Calculated properties

According to r2SCAN, interstitial Cu in amorphous WO3 (mean over sites) (remark: the same calculation in HSE06 failed its lab check; a learned potential made the glass) has a (2+/1+) thermodynamic transition level above the valence band edge of 1.52 eV, a (1+/0) thermodynamic transition level above the valence band edge of 2.63 eV, a (0/1-) thermodynamic transition level above the valence band edge of 2.68 eV and a (1+/1-) thermodynamic transition level above the valence band edge of 2.65 eV.
At the r²SCAN + spin-orbit coupling level, conduction electrons in NaCu2NbS4 (Ama2, no. 40) shows a highest power factor normalised by the relaxation time at 300 K of 11 ×10¹⁰ W/(m K² s), a highest power factor normalised by the relaxation time at 600 K of 19 ×10¹⁰ W/(m K² s) and a highest power factor normalised by the relaxation time at 900 K of 20 ×10¹⁰ W/(m K² s).
At the PBEsol level, BaMgOS (P63mc) shows a static relative permittivity of 9.7.
At the r2SCAN level, In3Ga2N2Sb3 (C2, no. 5) shows a length of lattice vector a of 12.66 Å, a b-axis length of 5.778 Å, a c of 8.881 Å, a mass density of 6.218 g/cm3, an average nearest-neighbour interatomic distance of 2.245 Å and a lattice angle β of the conventional cell of 133.8 °.
According to PET-OMat-S+D3(BJ) (machine-learned potential), ScSbO4 (Cmmm, no. 65) (-1.6% axial strain in the [010] direction) has a ΔE vs. the undeformed cell of 2.855 meV atom⁻¹ and an applied uniaxial stress (σ > 0 for tension) of -4.903 GPa.
According to r²SCAN+rVV10, RbKSbF5 (Cmcm, no. 63) has a m*_DOS (electrons) of 2.0 m₀, an effective density of states at the conduction band edge at 300 K of 6.9e+19 cm^-3, an energy separation to the next conduction band of 0.17 eV, a hole mass of 11 m₀, a mdh* of 13 m₀ and an effective valence band density of states (300 K) of 1.1e+21 cm^-3.
According to rVV10, BiSb3S6 (Pm) has a mean first-shell distance at the S site of 2.861 Å.
According to r2SCAN, Sr3Pt3Zn2 (Cmcm, no. 63) has a hyperbolic bandwidth of 0.00 eV and a ⟨ε2^inter⟩ (800–2500 nm) of 35.